DFT results

PBEsol run on Y3Pd2Mg4 (C2/m, no. 12) finished: unit cell volume (18 atoms) = 419.0 Å³